First-principles data

We ran r2SCAN+rVV10 with HSE06 band edges on Ia-3 Tm2O3(110) on F-43m ZnS(110) (remark: 4f levels left out) and found that its VBO (Tm2O3 − ZnS) is -1.74 eV and its CBO (Tm2O3 − ZnS) is 0.496 eV.